DFT results

Within r²SCAN, tetragonal Ba3Sc2O6 (I4/mmm, #139) is found to have a magnetic moment of 0.00 μB per formula unit.
Within r²SCAN+rVV10, Li3Cd20SbSe24 (R3) is found to have a magnetic moment of 0.00 μB per formula unit.